NbV2Mn3Al6 in Imm2 was studied in LAK, where its calculated band gap equals 0.40 eV.
Within HSE06 hybrid DFT, CrVO4-type InVO₄ is found to have a calculated band gap of 4.71 eV.
tetragonal SrYRu₂Si₂ in No. 99 was studied in HSE06 hybrid DFT, where its calculated band gap equals 0.00 eV.
Within HSE06 hybrid DFT, cubic ordered Mg₀.₂₅Hg₀.₇₅Se in No. 215 is found to have a calculated band gap of 0.76 eV.
Within r2SCAN meta-GGA, monoclinic Li₂CaZrSe₄ in No. 10 is found to have a calculated band gap of 0.91 eV.
orthorhombic Ba₂Tc₃O₈ in No. 65 was studied in PBE0, where its calculated band gap equals 2.79 eV.
tetragonal Zr₂IrPt₃Si₄ in No. 115 was studied in r2SCAN meta-GGA, where its calculated band gap equals 0.00 eV.
MnFeF5 in C2/c was studied in r2SCAN+U, where its calculated band gap equals 1.70 eV.
Within HSE06 hybrid DFT, MgIn2Se2S2 in R-3m is found to have a calculated band gap of 2.13 eV.
In experiments on unstrained ZnO (P63mc), the band gap is 3.2 eV (bulk). Within GW (G0W0 from HSE06), ZnO in P3m1 (+2.4% biaxial strain in the (0001) plane, other dimensions held) is found to have a calculated band gap of 2.82 eV.
Measurements on MoN (P63mc) find a band gap of 0 eV (hexagonal, ordered, a metal, no gap). Within DFT (PBEsol), δ-MoN in No. 186 is found to have a calculated band gap of 0.00 eV.
Within r2SCAN meta-GGA, rhombohedral Ca₂Zn₁₆Al in No. 160 is found to have a calculated band gap of 0.00 eV.
In the lab, SiO2 (phase not stated) shows a band gap of 9.0 eV (300 K). Within r2SCAN meta-GGA, monoclinic tridymite (SiO₂) in No. 9 is found to have a calculated band gap of 6.36 eV.
Within HSE06 hybrid DFT, orthorhombic Rb₃InP₂ in No. 72 is found to have a calculated band gap of 1.26 eV.
hexagonal K₆OS₂ in No. 189 was studied in HSE06 hybrid DFT, where its calculated band gap equals 3.06 eV.
Within DFT-LDA, monoclinic Ba(N₃)₂ in No. 11 is found to have a calculated band gap of 3.79 eV.